## GaInSSe2 [R3m]
HSE06+D3 results
unit cell volume (hexagonal axes): 371.6 Å³
number of formula units Z: 3
volume per atom: 24.77 Å³

## AlN (aluminum nitride)
DFT-r2SCAN results
unit-cell volume: 41.54 Å³
number of formula units Z: 2

## Hf4ZrMnSb2 [I4/mcm]
DFT-r2SCAN results
volume of the unit cell (Z = 4): 666.6 Å³

## AuBa2SbSe4 [Pmmm]
PET-OMAD-S (machine-learned potential) results
volume of the unit cell: 241.3 Å³
number of atoms in the cell: 8

## PtSSe [P63mc]
PBE+D3(BJ) results
unit cell volume: 112.4 Å³
number of formula units Z: 2

## Bi4Se4Br3Cl [Cm]
PET-MAD-S 1.6+D3(BJ) (machine-learned potential) results
volume of the conventional unit cell: 743.1 Å³
number of formula units Z: 2

## intermetallic Ag2CuAl [Pmmm]
DFT-HSE06 results
cell volume V: 62.15 Å³
number of formula units Z: 1

## CoIrPd6Zn8 [I4/mmm]
SOGGA results
unit-cell volume: 424.0 Å³
number of atoms in the cell: 32

## Nb9Se (niobium selenide) [C2/m]
r2SCAN+rVV10 results
volume of the conventional unit cell (40 atoms): 712.4 Å³
volume per atom: 17.81 Å³

## Ge3Si3N8 [R-3m]
SevenNet-l3i5 (machine-learned potential) results
volume of the unit cell (hexagonal axes): 390.7 Å³
number of formula units Z: 3

## smithsonite (ZnCO3) [R-3c]
DFT-r2SCAN results
volume of the unit cell (hexagonal axes, Z = 6): 280.2 Å³

## Ba7SrS8 [P-6m2]
DFT-PBEsol results
unit cell volume (16 atoms): 489.2 Å³

## NbTlO2F2 [Cc]
r2SCAN+rVV10 results
volume of the unit cell: 403.4 Å³
number of atoms in the cell: 24

## intermetallic Mg7Ga5 [C2/m]
DFT-r2SCAN results
cell volume V: 471.8 Å³
number of formula units Z: 2

## HgLi2Br2I2 [P1]
DFT-PBEsol results
unit-cell volume: 223.2 Å³
number of formula units Z: 1

## TiBiFe2O6 [R3]
PET-OMat-S (machine-learned potential) results
unit cell volume (hexagonal axes, 30 atoms): 364.6 Å³

## AgHgBr3 (silver mercury bromide) [Cc]
r2SCAN+rVV10 results
cell volume V: 597.0 Å³
number of formula units Z: 4

## Mg3Ga2S6 (magnesium gallium sulfide) [R3]
DFT-r2SCAN results
unit cell volume (hexagonal axes, Z = 3): 762.3 Å³
volume per atom: 23.10 Å³

## intermetallic La2ZrSn2 [Immm]
DFT-r2SCAN results
cell volume V (Z = 2): 305.8 Å³

## MnVO3 (manganese vanadium oxide) [R-3]
DFT-PBE results
unit cell volume (hexagonal axes): 309.4 Å³
number of formula units Z: 6

## TlKSeO4 [Cmcm]
DFT-r2SCAN results
unit cell volume: 524.7 Å³
number of atoms in the cell: 28

## YAcSe3 (yttrium actinium selenide) [Pnma]
DFT-r2SCAN results
volume of the conventional unit cell (20 atoms): 596.8 Å³
volume per atom: 29.84 Å³

## Ba2HgS5 (barium mercury sulfide) [Pnma]
r2SCAN+D3 results
volume of the unit cell (32 atoms): 877.8 Å³

## intermetallic Zr3Cu [P4/mmm]
PET-OMat-S (machine-learned potential) results
unit cell volume: 81.03 Å³
number of atoms in the cell: 4
volume per atom: 20.26 Å³

## InS (indium sulfide) [I4/mcm]
DFT-PBE results
unit-cell volume (Z = 8): 422.3 Å³
volume per atom: 26.39 Å³

## PbSrP2Se6 [P21]
r2SCAN+rVV10 results
cell volume V (20 atoms): 527.2 Å³

## MgAuCu2 [I4/mmm]
DFT-HSE06 results
volume of the conventional unit cell (8 atoms): 118.2 Å³

## TiCa2O3F2 [P4/nmm]
SevenNet-l3i5 (machine-learned potential) results
volume of the unit cell: 209.9 Å³
number of atoms in the cell: 16

## Hg2Cd [I4/mmm]
DFT-PBE results
unit cell volume: 155.0 Å³
number of formula units Z: 2
volume per atom: 25.84 Å³

## Cr3NiN (chromium nickel nitride) [P-4m2]
DFT-PBEsol results
unit cell volume (5 atoms): 51.47 Å³
volume per atom: 10.29 Å³

## ZnSiO3 [R3c]
r2SCAN+D3(BJ) results
cell volume (hexagonal axes): 248.8 Å³
number of atoms in the cell: 30

## YSe [F-43m]
DFT-r2SCAN results
volume of the conventional unit cell (8 atoms): 259.0 Å³